When Ag$_{2}$MgS$_{3}$SeZr (No. 6) is calculated with r2SCAN meta-GGA, the incompressibility is 45 GPa.
When Y$_{3}$Fe$_{2}$Si$_{3}$ (yttrium iron silicide) (No. 63) is calculated with r2SCAN meta-GGA, the magnetization M is 0.00 μB per atom.
We ran r2SCAN meta-GGA on the Y-Mg-Ir-Pd compound Y$_{3}$Mg$_{3}$Ir$_{2}$Pd (No. 189) and found that its density of electronic states at ε$_{F}$ is 0.62 per eV per atom.
When NbWO$_{5}$ (niobium tungsten oxide) (No. 15) is calculated with r2SCAN+U, the largest local spin moment inside an integration sphere is 0.42 μ_B and the min E(other magnetic orders) − min E(altermagnetic orders) is -1.5 meV per magnetic atom.
We ran r2SCAN+U on KUWO6 (Imma) and found that its K-site V$_{zz}$ is 0.63 ×10²¹ V/m², its potassium electric field gradient (EFG) asymmetry parameter is 0.60, its K quadrupolar coupling constant C$_{Q}$ (absolute value) is 0.912 MHz, its highest NQR transition frequency for K is 0.483 MHz, its W-site V$_{zz}$ is 7.61 ×10²¹ V/m² and its tungsten electric field gradient (EFG) asymmetry parameter is 0.51.
When NaAgIn$_{2}$Se$_{4}$ (sodium silver indium selenide) (No. 13) is calculated with r2SCAN+rVV10, the κ$_{ph}$,a (300 K, r2SCAN BTE) is 0.72 W m-1 K-1, the lattice thermal conductivity along the b axis at 300 K (BTE, r2SCAN) is 0.96 W m-1 K-1, the lattice thermal conductivity along [001] at 300 K obtained by solving the BTE with r2SCAN force constants is 0.99 W m-1 K-1, the κ-weighted median phonon MFP (r2SCAN, BTE, 300 K) is 2.5 nm, the isotopically pure average lattice thermal conductivity at 300 K (r2SCAN, BTE) is 0.88 W m-1 K-1 and the r2SCAN BTE 4ph share of heat-carrying phonon scattering at T = 300 K is 15.6 %.
We ran HSE06 hybrid DFT on Fr$_{2}$AuCl$_{4}$ (francium gold chloride) (No. 123) and found that its calculated direct band gap is 1.82 eV and its calculated band gap in the presence of spin-orbit coupling is 1.77 eV.
We ran r2SCAN+rVV10 on a randomly mixed alloy of Pb$_{0.733}$Zn$_{0.267}$Te (No. 225) (remark: The cell didn't keep the structure that is given, since its atoms moved up to 1.1 Å from their sites, so its values are those of a distorted form) and found that its alloy formation energy relative to the end members is 20.1 meV atom⁻¹, its Ω (regular solution model) is 0.206 eV per shared site, its density ρ is 7.56 g/cm³ and its departure of the cell volume from Vegard's law (positive if larger) is 5.5 %.